DFT results

| crystal | space group | system | method | result |
|---|---|---|---|---|
| NaWO3(OH)·H2O | No. 4 | - | r²SCAN+rVV10 | theoretical density 5.01 g/cc; ΔE vs. competing phases 35 meV/atom; cohesive energy Ec 4.82 eV atom⁻¹ |
| Fr2Rb2OBr2 | No. 189 | - | r²SCAN+rVV10 | ΔEf -1.58 eV atom⁻¹ |
| LaTh2SbO4 | No. 123 | - | r2SCAN meta-GGA | net magnetization 0.00 μB per atom |
| Li4CeSi2 | R-3m | temperature: 300, doping: 20 | scattering in proportion to the density of states in r²SCAN with spin-orbit coupling | thermoelectric power for 10²⁰ electrons/cm³ at 300 K assuming a relaxation time inversely proportional to the density of states -9 uV/K; Seebeck coefficient at 300 K and a hole concentration of 10²⁰ cm⁻³ (scattering rate proportional to the DOS) 115 uV/K |